Calculated properties

## Pt3Bi2Sb (P63/mmc)
r²SCAN+rVV10 results
enthalpy of formation: -0.3 eV atom⁻¹